Calculated properties

- rhombohedral U<sub>3</sub>NaCs<sub>3</sub>Se<sub>8</sub> (R-3m, no. 166): r2SCAN+rVV10 magnitude of e²qQ/h at the Na site 0.775 MHz, highest Na NQR frequency 0.387 MHz
- MgZr2Al (P4/mmm): DFT-r2SCAN magnitude of e²qQ/h at the Zr site 3.33 MHz, highest Zr NQR frequency 0.999 MHz, V<sub>zz</sub>(Al) -2.75 ×10²¹ V/m², Al-site field-gradient asymmetry parameter 0.00, magnitude of e²qQ/h at the Al site 9.76 MHz, highest Al NQR frequency 2.93 MHz
- orthorhombic PdKRbAs (Ama2, no. 40): r2SCAN+rVV10 magnitude of e²qQ/h at the K site 2.09 MHz, highest K NQR frequency 1.05 MHz, V<sub>zz</sub>(As) 8.51 ×10²¹ V/m², As-site field-gradient asymmetry parameter 0.65, magnitude of e²qQ/h at the As site 64.0 MHz, highest As NQR frequency 34.2 MHz
- tetragonal Au<sub>4</sub>Pd<sub>2</sub>Sr (I4/mmm, no. 139): DFT-r2SCAN magnitude of e²qQ/h at the Pd site 54.0 MHz, highest Pd NQR frequency 16.2 MHz
- monoclinic PaCuBaS<sub>4</sub> (P2<sub>1</sub>/m, no. 11): DFT-r2SCAN magnitude of e²qQ/h at the Cu site 5.94 MHz, highest Cu NQR frequency 2.97 MHz, V<sub>zz</sub>(Pa) 43.0 ×10²¹ V/m², Pa-site field-gradient asymmetry parameter 0.79
- monoclinic PuSrH<sub>2</sub>Cl<sub>8</sub> (C2/m, no. 12): r2SCAN+rVV10 magnitude of e²qQ/h at the H site 0.115 MHz, highest H NQR frequency 0.087 MHz
- monoclinic Li<sub>3</sub>SnSiO<sub>7</sub>B (P2<sub>1</sub>/m, no. 11): DFT-r2SCAN magnitude of e²qQ/h at the B site 2.61 MHz, highest B NQR frequency 1.33 MHz
- hexagonal Ga<sub>3</sub>Pd<sub>2</sub>RhSc<sub>3</sub> (P-62m, no. 189): DFT-r2SCAN magnitude of e²qQ/h at the Ga site 21.6 MHz, highest Ga NQR frequency 10.9 MHz
- tetragonal VRb<sub>2</sub>Br<sub>4</sub> (I4/mmm, no. 139): r2SCAN+U+rVV10 magnitude of e²qQ/h at the V site 1.91 MHz, highest V NQR frequency 0.409 MHz
- CaLaCrTaO6 (Pc): r2SCAN+U magnitude of e²qQ/h at the La site 51.2 MHz, highest La NQR frequency 10.2 MHz, V<sub>zz</sub>(Cr) -3.07 ×10²¹ V/m², Cr-site field-gradient asymmetry parameter 0.34, magnitude of e²qQ/h at the Cr site 11.1 MHz, highest Cr NQR frequency 5.67 MHz
- orthorhombic CrI<sub>2</sub>F<sub>2</sub> (Cmmm, no. 65): r2SCAN+U+rVV10 magnitude of e²qQ/h at the I site 1107 MHz, highest I NQR frequency 294 MHz, V<sub>zz</sub>(F) 8.44 ×10²¹ V/m², F-site field-gradient asymmetry parameter 0.94
- tetragonal Pt<sub>4</sub>Sr<sub>2</sub>Si<sub>3</sub>Sb (P-4m2, no. 115): DFT-r2SCAN magnitude of e²qQ/h at the Sb site 259 MHz, highest Sb NQR frequency 77.6 MHz
- hexagonal RuK<sub>2</sub>O<sub>3</sub> (P6<sub>3</sub>/m, no. 176): DFT-r2SCAN magnitude of e²qQ/h at the O site 2.44 MHz, highest O NQR frequency 0.724 MHz
- rhombohedral RaHfB<sub>2</sub>O<sub>6</sub> (R-3c, no. 167): DFT-r2SCAN magnitude of e²qQ/h at the O site 3.53 MHz, highest O NQR frequency 0.947 MHz
- scheelite-type UGeO<sub>4</sub>: r2SCAN+U magnitude of e²qQ/h at the O site 5.87 MHz, highest O NQR frequency 1.72 MHz
- tetragonal PtPdTaTi (P4mm, no. 99): DFT-r2SCAN magnitude of e²qQ/h at the Ta site 402 MHz, highest Ta NQR frequency 86.2 MHz, V<sub>zz</sub>(Pd) -9.19 ×10²¹ V/m², Pd-site field-gradient asymmetry parameter 0.00, magnitude of e²qQ/h at the Pd site 147 MHz, highest Pd NQR frequency 44.0 MHz